First-principles data

With r2SCAN+rVV10, we obtain for La3As2Se (space group Immm) a cell volume V of 347.5 Å³ and a number of atoms in the cell of 12.